{"compound": "ZnPt₂Sc", "space_group": "Fm-3m", "method": "r²SCAN", "density [g/cc]": 13.11, "cohesive energy [eV/atom]": 5.20, "density of states at the Fermi level [per eV per atom]": 0.455}
{"compound": "Zn₃Si₄H₄Br₆", "space_group": "P-3m1", "method": "r²SCAN+rVV10", "density [g/cc]": 3.66, "energy relative to competing phases [meV atom⁻¹]": 51, "cohesive energy [eV/atom]": 2.99}
{"compound": "ZnTe", "space_group": "F-43m", "method": "r²SCAN", "density [g/cc]": 5.609, "mean nearest-neighbour distance [Å]": 2.647, "cell length a [Å]": 6.114, "mean distance d_avg of the 4 nearest atoms from the Zn site [Å]": 2.647, "expt.": "density = 5.68 g/cm³ (sphalerite), a = 6.09 Å (zincblende, 300 K)"}
{"compound": "Rh3Zn5", "space_group": "Cmmm", "method": "r²SCAN", "density [g/cc]": 9.86, "energy relative to competing phases [meV atom⁻¹]": 3, "cohesive energy [eV/atom]": 3.39, "density of states at the Fermi level [per eV per atom]": 0.25}
{"compound": "KLaTi2O6", "space_group": "Fm-3m", "method": "GGA-PBEsol", "density [g/cc]": 5.229, "mean nearest-neighbour distance [Å]": 2.104, "cell length a [Å]": 7.773, "shortest interatomic distance involving Ti [Å]": 1.943}
{"compound": "Fe5Ga3Si2", "space_group": "Cmcm", "method": "r²SCAN", "density [g/cc]": 6.87}
{"compound": "Al₃AgCu₄La₂", "space_group": "P-4m2", "method": "r²SCAN", "density [g/cc]": 6.30}
{"compound": "hexagonal InN", "method": "r²SCAN", "density [g/cc]": 6.86, "cohesive energy [eV/atom]": 3.69, "expt.": "density = 6.88 g/cm³, cohesive energy = 175 kcal/mol (wurtzite)"}
{"compound": "PtMn₄Nb", "space_group": "F-43m", "method": "r²SCAN", "density [g/cc]": 10.1}
{"compound": "amorphous Ge₈Se₉S₈₃ (at.%)", "method": "r²SCAN+rVV10", "remark": "a learned potential made the glass", "density [g/cc]": 2.40}
{"compound": "Fe2IrAl3", "space_group": "P4/mmm", "method": "r²SCAN", "density [g/cc]": 8.25}
{"compound": "Ti₃Sc₂O₉", "space_group": "Cc", "method": "r²SCAN", "density [g/cc]": 4.09, "cohesive energy [eV/atom]": 6.90}